First-principles data

Crystal & Space group & Method & Result \\
\hline
Ni2S3 & R-3c & r2SCAN meta-GGA & volume 15 Å3/atom \\
Zr2CN & R-3m & r2SCAN meta-GGA & net magnetic moment μ 0.0 μB per atom \\